| crystal | symmetry | functional | result |
|---|---|---|---|
| zinc-blende ZnSe | F-43m | r²SCAN | cell volume 181.8 Å³; number of formula units Z 4 |
| C20H12N4NiS8 | P-1 | rVV10 | unit-cell volume 560.1 Å³; number of formula units Z 1 |